At the RPA+ on r²SCAN's orbitals level, the Schottky reaction creating one anion and one cation vacancy in rocksalt quicklime (remark: not checked against measurements) shows an energy of formation as dissociated, fully charged defects of 6.32 eV.